r2SCAN+D3(BJ) predicts that orthorhombic molybdenum diarsenide (MoAs₂) (Cmc2₁, no. 36) has a formation enthalpy of -0.28 eV/atom. r²SCAN predicts that trigonal MoW₂Se₄Te₂ (P3m1, no. 156) (remark: doubtful: it includes the strain energy of another functional's geometry) has a formation enthalpy of -0.47 eV/atom.